PtS4Tl6Zn4 (P3m1, trigonal) was studied in r2SCAN, where its hyperbolic bandwidth equals 0.00 eV, its chroma √(a*² + b*²) equals 6, its perceptual lightness L* equals 75, its redness (a*) equals 6, its b* equals 3 and its minimum plasma energy over polarizations equals 0.11 eV.
CsPb3Sn2 (P-3m1, trigonal) was studied in r²SCAN+rVV10, where its hyperbolic bandwidth equals 0.53 eV, its chroma √(a*² + b*²) equals 1, its perceptual lightness L* equals 84, its redness (a*) equals -1, its b* equals -1 and its minimum plasma energy over polarizations equals 0.86 eV.